Values from experiment

Experiment gives W (Im-3m, A2) a Sommerfeld coefficient of 0.9 mJ/(mol K²).
Experiment gives Mo (enriched isotope Mo-96) a Sommerfeld coefficient of 1.75 mJ/(mol K²).
Experiment gives CaGaSi a Sommerfeld coefficient of 3.9 mJ/(mol K²).
Experiments find that K (from low-temperature heat capacity fit) has a Sommerfeld coefficient of 2.07 mJ/(mol K²).
Experiment gives Ca (fcc) a Sommerfeld coefficient of 2.9 mJ/(mol K²).
Experiments find that Al (cubic) has a Sommerfeld coefficient of 1.36 mJ/(mol K²).
Experiment gives Ag (low-temperature limit) a Sommerfeld coefficient of 0.6 mJ/(mol K²).
Experiment gives Nb0.1Mo0.9 (Im-3m, bcc) a Sommerfeld coefficient of 1.67 mJ/(mol K²).
Experiments find that YbBiPt has a Sommerfeld coefficient of 8001 mJ/(mol K²).
Experiments find that Ni3Al has a Sommerfeld coefficient of 35.732 mJ/(mol K²).
Experiments find that CeFe2Al9.8Si0.2 (polycrystal, low-temperature C/T, at about 2 K) has a Sommerfeld coefficient of 110 mJ/(mol K²).
Experiments find that URu2Si2 (approximate value) has a Sommerfeld coefficient of 60 mJ/(mol K²).
Experiment gives Ce3PtIn11 (normal state, heavy fermion) a Sommerfeld coefficient of 1210 mJ/(mol K²).
Experiment gives Sm0.67Y0.33S (gold) a Sommerfeld coefficient of 50 mJ/(mol K²).
Experiment gives Au0.999V0.001 a Sommerfeld coefficient of 0.8 mJ/(mol K²).
Experiments find that CePt2Sn2 has a Sommerfeld coefficient of 3700 mJ/(mol K²).
Experiments find that UNi2Al3 (normal state, extrapolated to 0 K) has a Sommerfeld coefficient of 150 mJ/(mol K²).
Experiments find that LaNi3Cu2 (polycrystal) has a Sommerfeld coefficient of 16.14 mJ/(mol K²).
Experiments find that Zr has a Sommerfeld coefficient of 2.8 mJ/(mol K²).
Experiment gives Ce1.5Nd1.5Al (polycrystal, fit below 20 K with magnon term) a Sommerfeld coefficient of 190 mJ/(mol K²).
Experiments find that SrFe2P2 has a Sommerfeld coefficient of 11.6 mJ/(mol K²).
Experiment gives Nb0.974O0.026 (oxygen dissolved in Nb wire) a Sommerfeld coefficient of 6.7 mJ/(mol K²).
Experiments find that Ce2Au3Sn6 (Cmcm, polycrystal, La2Zn3Ge6 type, from C/T fit at 6-10 K, above the Néel temperature) has a Sommerfeld coefficient of 700 mJ/(mol K²).
Experiment gives CeRhIn5 (in the antiferromagnetic state, ambient pressure) a Sommerfeld coefficient of 49.98 mJ/(mol K²).